Calculated properties

crystal & space group & functional & Fermi-level DOS projected onto Ca 3d orbitals (per eV per Ca atom) & Fermi-level DOS projected onto Pd 4d orbitals (per eV per Pd atom) & Fermi-level DOS projected onto P 3p orbitals (per eV per P atom) \\
\hline
CaPd4P2 & Cmmm & r2SCAN & 0.23 & 0.30 & 0.34 \\